Simulation summary

We ran HSE06+D3(BJ) on S5 Se1 Sn1 Zr2 (space group P3m1, #156) (at 1 GPa) and found that its lowest optical phonon at the zone centre (negative if imaginary) is 33.17 cm⁻¹.
We ran DFT (PBEsol) on Fr1 O4 Ta1 Tl2 (space group I4̄2m, #121) and found that its lowest optical phonon at the zone centre (negative if imaginary) is -33.76 cm⁻¹, its mean electronic relative permittivity is 4.580 and its long-wavelength refractive index (mean over directions) is 2.140.
We ran DFT (PBEsol) on B4 Nb1 Ta2 (space group Immm, #71) and found that its lowest optical phonon at the zone centre (negative if imaginary) is 157.0 cm⁻¹, its electron-phonon coupling constant λ is 0.327 and its electrons' mean free path at 300 K is 12.41 nm.
We ran vdW-DF-C09 on Sr2Au (space group Pnnm) and found that its lowest optical phonon at the zone centre (negative if imaginary) is 38.04 cm⁻¹.
When ordered Ta₀.₅Nb₀.₅W (space group Pm, #6) is calculated with PET-OMAD-S (machine-learned potential), the lowest optical phonon at the zone centre (negative if imaginary) is 121.1 cm⁻¹.
We ran DFT (PBEsol) on Ga1 Mg3 N3 (space group P6₃/mmc, #194) and found that its lowest optical phonon at the zone centre (negative if imaginary) is 35.64 cm⁻¹.
When ZrSe2 (space group R-3m) is calculated with optB88-vdW, the lowest optical phonon at the zone centre (negative if imaginary) is 93.25 cm⁻¹.
We ran PET-OMAD-S (machine-learned potential) on KSnH (space group Ama2) (-3% biaxial strain in the (001) plane, other dimensions held) and found that its lowest optical phonon at the zone centre (negative if imaginary) is 53.25 cm⁻¹.
When Al2 Ba1 S4 (space group I422, #97) is calculated with DFT (PBEsol), the lowest optical phonon at the zone centre (negative if imaginary) is 45.68 cm⁻¹.
When ordered In₀.₅Ga₀.₅Sb (space group Cm, #8) is calculated with MACE-MPA-0 (machine-learned potential), the lowest optical phonon at the zone centre (negative if imaginary) is 39.79 cm⁻¹.
When ZnAgCl3 (space group P-31m) is calculated with SevenNet-0 (machine-learned potential), the lowest optical phonon at the zone centre (negative if imaginary) is 37.25 cm⁻¹.
We ran DFT (PBEsol) on ordered In₀.₇₅Ga₀.₂₅P₀.₅Sb₀.₅ (space group R3m, #160) (+1.2% biaxial strain in the (0001) plane) and found that its lowest optical phonon at the zone centre (negative if imaginary) is 30.05 cm⁻¹.
When Ga3 Ge1 Se2 (space group Immm, #71) is calculated with r2SCAN meta-GGA, the lowest optical phonon at the zone centre (negative if imaginary) is 15.42 cm⁻¹.
When Ti2CuPdAl2 (space group C2/m) (on the lattice of Zr2CuPdAl2) is calculated with r2SCAN meta-GGA, the lowest optical phonon at the zone centre (negative if imaginary) is 84.87 cm⁻¹.
We ran r2SCAN meta-GGA on Cu3 Ga1 Sr1 (space group I4mm, #107) and found that its lowest optical phonon at the zone centre (negative if imaginary) is 38.26 cm⁻¹.
When Au1 In2 Sn2 (space group P3m1, #156) is calculated with DFT (PBEsol), the lowest optical phonon at the zone centre (negative if imaginary) is 51.36 cm⁻¹, the resistivity from phonons at 300 K (in the basal plane) is 17.69 μΩ cm, the resistivity from phonons at 300 K (along c) is 18.91 μΩ cm, the electron-phonon coupling constant λ is 0.752 and the electrons' mean free path at 300 K is 6.670 nm.
When CrMo2Si2C5 (space group P3m1) is calculated with SevenNet-l3i5 (machine-learned potential) (remark: doubtful: it relaxed to a cell whose proportions differ from the given one's by over 8%), the lowest optical phonon at the zone centre (negative if imaginary) is -62.24 cm⁻¹.
When Ac1 O6 Sc1 Te1 (space group P312, #149) (-2% uniaxial strain along [0001]) is calculated with MACE-MPA-0+D3(BJ) (machine-learned potential), the lowest optical phonon at the zone centre (negative if imaginary) is 83.91 cm⁻¹.
We ran PET-OMat-S (machine-learned potential) on Sr2Cd3O5 (space group Immm) and found that its lowest optical phonon at the zone centre (negative if imaginary) is -132.4 cm⁻¹.
When Ge1 Hf1 Pd1 Si1 (space group Pmn2₁, #31) is calculated with PET-OMat-S (machine-learned potential), the lowest optical phonon at the zone centre (negative if imaginary) is 64.77 cm⁻¹.
We ran HSE06+D3(BJ) on Nb1 Te2 (space group R3m, #160) and found that its lowest optical phonon at the zone centre (negative if imaginary) is 111.4 cm⁻¹.
We ran r2SCAN meta-GGA on Ag1 Br6 Li1 Pb2 (space group R3, #146) and found that its lowest optical phonon at the zone centre (negative if imaginary) is 37.04 cm⁻¹, its mean electronic relative permittivity is 4.413, its long-wavelength refractive index (mean over directions) is 2.101 and its birefringence (extraordinary less ordinary index) is -0.027.
We ran DFT (PBEsol) on Rb2ScO6Cl (space group Fm-3m) and found that its lowest optical phonon at the zone centre (negative if imaginary) is -219.0 cm⁻¹.
When Co1 Si1 Sr1 (space group P4/nmm, #129) is calculated with PET-OMat-S (machine-learned potential), the lowest optical phonon at the zone centre (negative if imaginary) is 82.45 cm⁻¹.